DFT results

Formula, Space group, System, Method, Result, experiment
rock-salt HfC, "Fm-3m, #225", -, r²SCAN, average atomic volume at room temperature 12.59 Å3/atom; ρ(300 K) 12.56 g/cm³; static bulk modulus 245 GPa; volumetric elastic modulus at 0 K 241 GPa; volumetric elastic modulus at room temperature 239 GPa; Cp(300 K) 38.2 J/(mol K), "density = 12.6 g/cm³ (NaCl type), bulk modulus = 241 GPa (298 K), heat capacity = 37.4 J/(mol K) (B1)"
Au2NiSn, "R3m, #160", -, PBEsol+DMFT, Sommerfeld coefficient 7.380 mJ/(mol K²), -
MgAu3Zn, "P2_1/m, #11", -, r²SCAN, E_above_hull 12 meV atom⁻¹; E_coh per atom 3.06 eV per atom; density of states at the Fermi level 0.23 per eV per atom; Sommerfeld constant without mass enhancement 2.70 mJ/(mol K²); D_calc 13.53 g/cm³; energy of formation including the spin-orbit interaction -0.378 eV per atom, -
Ba3Al2As4, "Pnma, #62", -, r2SCAN+rVV10, constant-volume heat capacity at 50 K 90.0 J/(mol K); constant-volume heat capacity at 100 K 154.8 J/(mol K); constant-volume heat capacity at 200 K 198.9 J/(mol K); constant-volume heat capacity at 298 K 212.4 J/(mol K); constant-volume heat capacity at 600 K 221.4 J/(mol K); constant-volume heat capacity at 1000 K 223.2 J/(mol K), -
Ba4OBr6, "P6_3mc, #186", -, r2SCAN+rVV10, S_vib at 50 K 98 J/(mol K); S_vib at 100 K 229 J/(mol K); S_vib at 200 K 397 J/(mol K); S_vib at 298 K 502 J/(mol K); S_vib at 600 K 690 J/(mol K); S_vib at 1000 K 829 J/(mol K), -
Ti3Rh2Zn3, P-62m, -, r²SCAN, E_above_hull 80 meV atom⁻¹; E_coh per atom 4.16 eV per atom; density of states at the Fermi level 0.59 per eV per atom; Sommerfeld constant without mass enhancement 11.04 mJ/(mol K²); D_calc 7.35 g/cm³, -
HfFe4Ag, "F-43m, #216", -, PBEsol+DMFT, Sommerfeld coefficient 170.94 mJ/(mol K²), -
Hf3NbPd2, "P4/mmm, #123", -, r²SCAN, E_above_hull 77 meV atom⁻¹; E_coh per atom 6.03 eV per atom; density of states at the Fermi level 1.00 per eV per atom; Sommerfeld constant without mass enhancement 14.10 mJ/(mol K²); D_calc 12.47 g/cm³; energy of formation including the spin-orbit interaction -0.416 eV per atom, -
CuPdTe3, "P-3m1, #164", -, "PET-MAD, harmonic, at constant volume, on a structure that the potential relaxed and DFT didn't", harmonic heat capacity at 298 K by a learned potential 121.0 J/(mol K), -
ErFe2Si2(100) surface, "I4/mmm, #139", d_slab = 5.8 Å, PBEsol+DMFT, Sommerfeld coefficient 41.225 mJ/(mol K²), -
KGd2CuS4, "Cmcm, #63", -, r²SCAN, constant-volume heat capacity at 50 K 60.0 J/(mol K); constant-volume heat capacity at 100 K 124.0 J/(mol K); constant-volume heat capacity at 200 K 172.8 J/(mol K); constant-volume heat capacity at 298 K 186.4 J/(mol K); constant-volume heat capacity at 600 K 196.0 J/(mol K); constant-volume heat capacity at 1000 K 198.4 J/(mol K), -
Zr2CoNi, P21/m, -, PBEsol+DMFT, Sommerfeld coefficient 9.664 mJ/(mol K²), -
Nb2W7, "P-3m1, #164", -, PBEsol+DMFT, Sommerfeld coefficient 7.821 mJ/(mol K²), -
VSn3Se8, P-3m1, -1.5% biaxial strain in the (0001) plane, PBEsol+DMFT, Sommerfeld coefficient 46.33 mJ/(mol K²), -
TaNb2AuC2S, "R3m, #160", -, "r2SCAN, harmonic", high-to-low edge ratio of the lowest-lying vibrational band gap at the r2SCAN level (1 if no gap opens) 1.26; r2SCAN-calculated energy of zero-point motion 56.7 meV atom⁻¹; vibrational entropy S_vib at 298 K (r2SCAN) 173.6 J/(mol K), -
Y2MgZn, "P4/mmm, #123", -, r²SCAN, E_above_hull 41 meV atom⁻¹; E_coh per atom 3.06 eV per atom; density of states at the Fermi level 0.89 per eV per atom; Sommerfeld constant without mass enhancement 8.44 mJ/(mol K²); D_calc 4.45 g/cm³, -